DFT results

We ran r2SCAN, quasi-harmonic to first order, at constant pressure, with the electrons' part, if any on MgBe2N2 [P-3m1, #164] and found that its Cp(300 K) from r2SCAN is 73.0 J/(mol K).

We ran r2SCAN+rVV10 on PtSe2O5 [C2/c, #15] and found that its Cv (T = 50 K) is 33.6 J/(mol K), its Cv (T = 100 K) is 68.0 J/(mol K), its Cv (T = 200 K) is 120.0 J/(mol K), its Cv (T = 298 K) is 149.6 J/(mol K), its Cv (T = 600 K) is 183.2 J/(mol K) and its Cv (T = 1000 K) is 193.6 J/(mol K).